Computed values

With r2SCAN meta-GGA, we obtain for PtCa3Sr in Cmmm an average interband ε_2 from 800 to 2500 nm of 32.5, an average 700–1350 nm optical absorption per particle volume for a small spherical nanoparticle in water of 7.0 μm² per μm³ and an average 400–700 nm optical absorption per particle volume for a small spherical nanoparticle in water of 50.6 μm² per μm³.

Calculations on ZrRuSb in F-43m with r2SCAN+rVV10 yield an average interband ε_2 from 800 to 2500 nm of 2.7, an average 700–1350 nm optical absorption per particle volume for a small spherical nanoparticle in water of 8.3 μm² per μm³ and an average 400–700 nm optical absorption per particle volume for a small spherical nanoparticle in water of 5.6 μm² per μm³.